Computed values

With r2SCAN meta-GGA, we obtain for LaCuIn$_6$ (#123) a 5s-projected electron count per In site in the occupied bands of 1.1, a barycentre of the filled part of the In 5s band referenced to the Fermi energy of -6.23 eV, a 5p-projected electron count per In site in the occupied bands of 2.1 and a barycentre of the filled part of the In 5p band referenced to the Fermi energy of -3.50 eV.

Calculations on VMoNi$_4$ (#47) (periodic 1/1 multilayer) with optB86b-vdW yield a density of states N(E) averaged over approximately E$_F$ ± 0.4 eV of 0.810 states/eV per atom.